Ru2CrSb (space group Fm-3m), 121Sb Mössbauer spectrum
functional: r2SCAN
isomer shift at Sb nuclei (InSb standard): 3.60 mm/s
Sb quadrupole coupling constant: -1.16 mm/s
Vzz(Sb): 2.65 ×10²¹ V/m²
EFG asymmetry parameter η at the Sb site: 0.00